We ran r²SCAN+rVV10 on the (0001) Sb2SeS2 surface in R-3m and found that its surface formation energy is 0.1 J/m2.
We ran r2SCAN on the (100) ScHf2Sn surface in P4/mmm and found that its surface formation energy is 1.6 J/m2.
We ran r2SCAN on the (100) VNiSi surface in Pnma (t_film = 8.9 Å) (remark: doubtful: it includes the strain energy of another functional's geometry) and found that its surface formation energy is 3.0 J/m2.
When the (100) WPt4Cu3 surface in I4/mmm (t_film = 9.7 Å) is calculated with HSE06 (remark: doubtful: it includes the strain energy of another functional's geometry), the surface formation energy is 2.2 J/m2.
When the (10-11) V7Co6 surface in R-3m (t_film = 8.0 Å) is calculated with LDA (remark: doubtful: it includes the strain energy of another functional's geometry), the surface formation energy is 3.5 J/m2.
When the (10-11) Hf2InC MAX phase surface in P63/mmc is calculated with r2SCAN, the surface formation energy is 2.1 J/m2.
When the (10-12) surface of Ba8PtHf7O24 in P-3m1 is calculated with r2SCAN, the surface formation energy is 1.1 J/m2.
When the (010) Rb16Hg7NiF32 surface in Pmmm is calculated with r2SCAN, the surface formation energy is 0.2 J/m2.
When the (11-22) Ni2BiTe surface in P-6m2 (NSP calculation) is calculated with RPBE, the surface formation energy is 0.4 J/m2.
When the (01-18) Ca6FeN5 surface in R3c is calculated with r2SCAN, the surface formation energy is 0.9 J/m2.
When the (20-1) Ca5Ge2N6 surface in C2/m is calculated with r2SCAN, the surface formation energy is 1.0 J/m2.
We ran r²SCAN+U on the (100) MnOF surface in C2/m (F termination above Mn2O2) and found that its surface formation energy is 0.3 J/m2.
We ran r²SCAN+rVV10 on the (0001) CaCdSeS surface in P3m1 (remark: may be polar) and found that its surface formation energy is 0.4 J/m2.
We ran r2SCAN on the (001) HfCuSiAs surface in P4/nmm and found that its surface formation energy is 1.4 J/m2.
We ran r²SCAN+U on the (10-1) Fe2O(SO4)2 surface in C2/m (O termination above FeO2) and found that its surface formation energy is 0.5 J/m2.
When the (001) Tb2Mo3Si4 surface in P21/c (a half layer of Mo termination above Tb) is calculated with r2SCAN, the surface formation energy is 2.2 J/m2.
When the (101) La2MoO6 surface in I-42m (La termination above O) is calculated with r2SCAN, the surface formation energy is 0.6 J/m2.
We ran r²SCAN+rVV10 on the (010) surface of CsCdAuS2 in Cmme (ending in half a plane of Cs over S) and found that its surface formation energy is 0.4 J/m2.
We ran PBEsol on the (010) Ca2LaIr surface in Pnma (t_film = 9.6 Å) and found that its surface formation energy is 0.6 J/m2.
We ran r2SCAN on the (116) Hf2Zn surface in I4/mmm and found that its surface formation energy is 2.1 J/m2.
When the (001) Sc3C4 surface in P4/mnc is calculated with r2SCAN, the surface formation energy is 1.8 J/m2.
We ran r2SCAN on the (31-2) surface of Ag3VO4 in C2/c (ending in O over 2 O) and found that its surface formation energy is 0.5 J/m2.
We ran r²SCAN+rVV10 on the (21-30) surface of Cr2Mn in P-3m1 and found that its surface formation energy is 2.2 J/m2.
We ran r²SCAN+rVV10 on the (10-10) Sc2BiSb surface in P63/mmc (Bi (out of Sc2Bi) termination above 2 Sc (out of Sc2Bi) and 2 Sb) and found that its surface formation energy is 1.0 J/m2.
We ran PBEsol on the (10-10) surface of Ti6GeSi2 in P-62m (5.9 Å film) and found that its surface formation energy is 2.6 J/m2.
We ran r²SCAN+rVV10 on the (121) POBr2F surface in Pnma and found that its surface formation energy is 0.1 J/m2.
We ran r2SCAN on the (110) Na3AlAs2 surface in Ibam and found that its surface formation energy is 0.5 J/m2.
When the (110) InGa2N3 surface in Cmc21 is calculated with r2SCAN, the surface formation energy is 1.8 J/m2.
When the (10-10) KLaAg6Sc3SbO12 surface in P312 is calculated with r2SCAN (remark: may be polar), the surface formation energy is 1.0 J/m2.
When the (001) surface of tetragonal WSi2 in I4/mmm is calculated with r2SCAN, the surface formation energy is 2.7 J/m2.
When the (110) NiSbTe surface in P213 (t_film = 8.9 Å) is calculated with HSE06 (remark: doubtful: it includes the strain energy of another functional's geometry), the surface formation energy is 0.6 J/m2.
When the (100) Sr5Sn2P6 surface in Pbam (a half layer of Sr termination above P) is calculated with r²SCAN+rVV10, the surface formation energy is 0.7 J/m2.